At the r²SCAN level, KNa7GdGa5Ge6O24(BH4)2 (P1) shows a volume of the conventional unit cell of 788.4 Å³ and a number of atoms in the cell of 54.
According to optB88-vdW, SrCaZn2Cl8 (I-4) has a conventional cell volume (24 atoms) of 589.1 Å³.
At the PBE+U level, orthorhombic EuMn<sub>2</sub>C<sub>2</sub> (Fddd, #70) shows a cell volume of 487.2 Å³ and a number of formula units Z of 8.
At the BEEF-vdW level, SrPtPdZn (R3m) shows a volume of the unit cell (hexagonal axes) of 272.8 Å³ and a number of formula units Z of 3.
At the r²SCAN level, stannite Cu<sub>2</sub>MnGeTe<sub>4</sub> shows a conventional cell volume of 445.9 Å³ and a number of atoms in the cell of 16.
According to GGA-PBEsol, orthorhombic KAuO<sub>2</sub> (Cmcm, #63) has a volume of the conventional unit cell of 307.3 Å³, a number of formula units Z of 4 and a volume per atom of 19.21 Å³.
According to r2SCAN+U, tetragonal Cr<sub>2</sub>TeO<sub>6</sub> (P4<sub>2</sub>/mnm, #136) has a conventional cell volume of 187.7 Å³ and a number of formula units Z of 2.
At the r²SCAN level, orthorhombic Ag<sub>2</sub>SnTe<sub>3</sub> (Cmc2<sub>1</sub>, #36) shows a volume of the unit cell of 806.3 Å³, a number of formula units Z of 4 and a volume per atom of 33.60 Å³.